Simulation summary

## GaLa$_{7}$O$_{12}$ (#1)
r2SCAN meta-GGA results
⟨ε$_{∞}$⟩: 4.354
zero-frequency electronic refractive index (directional average): 2.087

## cotunnite HfO2 (Pnma)
r2SCAN meta-GGA results
elastic modulus c$_{11}$: 490 GPa
elastic modulus c$_{12}$: 168 GPa
elastic modulus c$_{13}$: 199 GPa
elastic modulus c$_{22}$: 361 GPa
elastic modulus c$_{23}$: 146 GPa
elastic modulus c$_{33}$: 417 GPa

## Y$_{4}$CP (#15)
r2SCAN+rVV10 results
principal EFG component V$_{zz}$ at the C site: -0.18 ×10²¹ V/m²
electric field gradient asymmetry η at the carbon nucleus: 0.07
principal EFG component V$_{zz}$ at the P site: -1.81 ×10²¹ V/m²
electric field gradient asymmetry η at the phosphorus nucleus: 0.50

## Zn2InGa2 (I4/mmm), (001) surface, ending in In over Zn
r2SCAN meta-GGA results
E$_{vac}$ − E$_{F}$: 4.10 eV

## CrTl$_{3}$Li$_{3}$Br$_{8}$ (#12)
r2SCAN+U+rVV10 results
m$_{e}$* along b: 1.5 m₀
electron effective mass along c: 2.3 m₀
electron effective mass perpendicular to the bc plane: 22 m₀

## SrNiH6 (R-3m), (11-20) surface, 11.6 Å film
HSE06 hybrid DFT results
surface energy per unit area: 0.58 J m⁻²

## RhCaP (#194)
DFT (PBEsol) results
lowest zone-center optical phonon frequency (negative if imaginary): 75.07 cm^-1

## SrGeS$_{3}$ (#12), (1 1 $\bar{1}$)-oriented surface, S-terminated, with S and GeS beneath, from the bulk band edges
r2SCAN+rVV10 results
VBM depth below vacuum: 6.09 eV

## Pd$_{25}$Ge$_{9}$ (#147)
r2SCAN meta-GGA results
single-axis rms displacement u$_{rms}$ (Pd, 0 K): 0.040 Å
single-axis rms displacement u$_{rms}$ (Ge, 0 K): 0.042 Å

## Y$_{5}$S$_{4}$ (#166)
r2SCAN meta-GGA results
R(450 nm): 31 %
R(550 nm): 61 %
R(633 nm): 71 %
R(650 nm): 72 %

## NiScC$_{2}$ (#129), (1 0 0)-oriented surface, 10.0 Å film
DFT-LDA results
DOS within ~0.2 eV of E$_{F}$: 0.479 states/eV per atom

## Na$_{5}$PS (#123)
HSE06 hybrid DFT results
density ρ: 1.927 g/cc
mean nearest-neighbour distance: 2.884 Å
lattice constant a: 4.684 Å
cell length c: 6.989 Å
average first-shell bond length around the Na site: 3.122 Å

## In2SnPb (I-4m2), +2% uniaxial strain along [010], other dimensions held
PET-OMAD-S (machine-learned potential) results
remark: doubtful: it relaxed to a cell whose proportions differ from the given one's by over 8%
lowest zone-center optical phonon frequency (negative if imaginary): 44.63 cm^-1

## InTe-II, +2.4% uniaxial strain along [111]
AM05 results
DOS within ~0.2 eV of E$_{F}$: 0.480 states/eV per atom
average electron speed at the Fermi level: 9.611 10⁵ m/s
strain energy: 2.606 meV atom⁻¹
applied uniaxial stress (σ > 0 for tension): 1.028 GPa

## CsH$_{3}$P$_{2}$O$_{6}$ (#2), at 300 K
r2SCAN meta-GGA results
force from third-order IFCs as % of that from second-order IFCs at classical thermal displacements: 16
four-phonon percentage of the total scattering rate of heat-carrying phonons: 33
coherences' conductivity κ$_{C}$ as a percentage of total lattice thermal conductivity: 57

## Pt$_{2}$NiV (#59)
r2SCAN meta-GGA results
unscreened free-carrier plasma energy ħω_p: 3.56 eV
smallest eigenvalue of the unscreened plasma frequency tensor: 2.61 eV
first (lowest) plasmon energy: 22.00 eV
plasmonic FOM (−Re ε/Im ε) at 633 nm: 0.05
solar absorptance of an opaque sample: 33 %
visible light transmittance of a 10 nm film: 7 %

## InCuSiS$_{4}$ (#82), Mg$_{In}$ center
r2SCAN with HSE06 band edges results
remark: further charges may be stable
ZPL position for electron capture by a center of charge 0: 2.20 eV
reorganisation energy λ for electron capture by a centre of charge 0: 0.22 eV
⟨ħω⟩ (e⁻ capture, initial q = 0): 40 meV
lower limit of the Huang-Rhys parameter for electron capture at q = 0: 5.3
classical electron capture barrier ΔE$_{b}$ (initial charge 0): 4.54 eV
peak emission energy E$_{em}$ for electron capture at charge 0 (if radiative): 1.98 eV

## anti-NiAs-type NbN, -0.5% biaxial strain in the (11-20) plane
mBEEF results
DOS within ~0.2 eV of E$_{F}$: 0.189 states/eV per atom
average electron speed at the Fermi level: 4.684 10⁵ m/s
strain energy: 1.620 meV atom⁻¹
mean in-plane normal stress in the tension-positive convention: -3.585 GPa

## In$_{2}$Zr$_{5}$Si$_{2}$ (#64)
r2SCAN meta-GGA results
Re(ε) at 633 nm: 3.4
dielectric loss factor ε″ at 633 nm wavelength: 20

## Zn$_{5}$CdSSe$_{5}$ (#156), In$_{Zn}$ center (site 1 of 5), 1 in 15
r2SCAN+rVV10 results
remark: doubtful: the moment doesn't fit the electron count, so bands are partly filled on this k-mesh
total spin magnetic moment of the cell: 0.875 Bohr magnetons
highest spin moment of any atom: 0.208 Bohr magnetons

## Ga$_{2}$InBAs$_{4}$ (#115)
GFN1-xTB (tight binding) results
average volume per atom: 21.4 Å³ per atom

## Bi4Se3S3 (R3m)
r2SCAN+D4 results
K$_{0}$: 32 GPa

## Y$_{2}$AsN (#123), at 10 GPa
r2SCAN meta-GGA results
remark: without LO-TO splitting
highest optical phonon frequency at Γ: 322 cm^-1

## Ag$_{3}$YSe$_{3}$ (#148)
r2SCAN meta-GGA results
Fröhlich polaron constant α of conduction electrons: 0.646
polaronic binding energy of a conduction electron: 14 meV
polaron-renormalized electron effective mass: 0.18 m₀
mean energy of the longitudinal polar phonons: 22 meV

## PrY3S6 (P2_1/m, No. 11)
r2SCAN meta-GGA results
hole mass 32° off the c-axis: 0.37 m₀
effective hole mass parallel to b: 1.4 m₀
hole effective mass m$_{h}$* at 32° from the (100) normal: 2.0 m₀

## Rh$_{2}$ScSi (#63)
r2SCAN meta-GGA results
K$_{0}$: 179 GPa

## VTiCsBr$_{6}$ (#5)
HSE06 hybrid DFT results
highest V on-site moment magnitude within atom-centered spheres: 2.58 Bohr magnetons
highest Ti on-site moment magnitude within atom-centered spheres: 0.88 Bohr magnetons

## sulvanite-type NbCu$_{3}$S$_{4}$
r2SCAN with spin–orbit coupling results
spin-orbit splitting energy Δ$_{0}$ of the valence band: 0.053 eV
hole-band spin splitting: 0.00 meV
conduction-band spin splitting: 1 meV
conduction band spin splitting parameter α$_{c}$: 0.06 eV Å

## Ca3Ag5Ga6 (Immm)
r2SCAN meta-GGA results
CIE 1976 lightness: 85
color coordinate a*: 0.00
yellowness (b*): 2
chroma C*: 2

## KCs$_{2}$BP$_{2}$ (#12)
HSE06 hybrid DFT results
calculated E$_{gap}$: 2.58 eV

## Zn$_{2}$CdMgO$_{4}$ (#25)
rVV10 results
remark: without LO-TO splitting
highest optical phonon frequency at Γ: 535 cm^-1

## Ni$_{6}$PtPd$_{2}$Mn$_{3}$ (#12)
r2SCAN meta-GGA results
average volume per atom: 12.5 Å³ per atom